Benchmark for hcp Re

Heat capacity at 300 K
- calculated, r2SCAN meta-GGA: 24.89 J/(K mol Re)
- calculated, DFT (PBEsol): 24.83 J/(K mol Re)
- calculated, PET-OMAD-S (machine-learned potential): 24.47 J/(K mol Re)
- experiment: 26.1 J/(mol K) (heat capacity, 300 K)
- experiment: 25 J/(mol K) (heat capacity, hcp)
- experiment: 6.14 cal/(mol K) (heat capacity, hcp)
- experiment: 25.6 J/(mol K) (heat capacity, 293 K)

Cohesive energy
- calculated, r2SCAN meta-GGA: 7.54 eV/atom
- calculated, r²SCAN+rVV10: 8 eV/atom
- calculated, DFT (PBE): 7.84 eV/atom
- experiment: 8.03 eV per atom (0 K)
- experiment: 791 kJ/mol, or 8.2 eV per atom (enthalpy of atomization)

Lattice thermal conductivity at 300 K
- calculated, r2SCAN meta-GGA: 55 W/(m K)
- experiment: 0.486 W/(cm K), or 48.6 W/(m K) (thermal conductivity, polycrystal, 273.2 K)
- experiment: 48.1 W/(m K) (thermal conductivity, hcp, 293 K)
- experiment: 0.48 W/(cm K), or 48 W/(m K) (thermal conductivity, hcp, 293 K)

C12
- calculated, EAM (force field): 299.7 GPa
- calculated, B3LYP: 245 GPa
- calculated, DFT (PBEsol): 299.4 GPa
- calculated, DFT (PBE): 271 GPa
- calculated, PBE+D3: 283 GPa
- calculated, r2SCAN meta-GGA: 291 GPa
- calculated, DFT-LDA: 302 GPa
- calculated, optB88-vdW: 264 GPa
- calculated, HSE06 hybrid DFT: 281 GPa
- calculated, r²SCAN+rVV10: 305 GPa
- calculated, vdW-DF3-opt2: 277 GPa
- calculated, r²SCAN+D3: 304 GPa
- calculated, rev-vdW-DF2: 276 GPa
- calculated, HSE06+D3: 307 GPa
- experiment: 275.3 GPa (hexagonal, single crystal, 298 K)

Transverse speed of sound
- calculated, vdW-DF-cx: 2.95 km/s
- calculated, vdW-DF3-opt2: 2.93 km/s
- calculated, EAM (force field): 2.834 km/s
- calculated, DFT (PBEsol): 2.961 km/s
- calculated, RPBE: 2.88 km/s
- calculated, BLYP: 2.73 km/s
- calculated, DFT-LDA: 3 km/s
- calculated, revPBE+D3: 3.02 km/s
- calculated, r²SCAN+rVV10: 2.95 km/s
- calculated, r²SCAN+D3: 2.95 km/s
- calculated, PBE+D3: 2.97 km/s
- calculated, revTPSS: 3.03 km/s
- calculated, r2SCAN meta-GGA: 2.94 km/s
- calculated, DFT (PBE): 2.9 km/s
- experiment: 2930 m/s, or 2.93 km/s (hcp)
- experiment: 2.89 km/s (ultrasonic)

Bulk modulus
- calculated, RPA, on the r²SCAN structure: 369 GPa
- calculated, DFT (PBEsol): 401.1 GPa
- calculated, DFT-LDA: 408 GPa
- calculated, PBE0: 410 GPa
- calculated, DFT (PBE): 367 GPa
- calculated, PET-OMat-S (machine-learned potential): 331 GPa
- calculated, PET-OMAD-S (machine-learned potential): 331.1 GPa
- calculated, r²SCAN0: 425 GPa
- calculated, HSE06 hybrid DFT: 406 GPa
- calculated, r²SCANh: 401 GPa
- calculated, PBE+D3: 385 GPa
- calculated, r2SCAN meta-GGA: 388 GPa
- calculated, EAM (force field): 382.2 GPa
- calculated, optB86b-vdW: 379 GPa
- experiment: 372 GPa (300 K)
- experiment: 360 GPa (hcp)